Calculated properties

r2SCAN meta-GGA run on orthorhombic MgPtAl intermetallic (#62) finished: ε2 at 3 eV excluding the intraband (Drude) term = 6.5, ε2 at 5 eV excluding the intraband (Drude) term = 5.4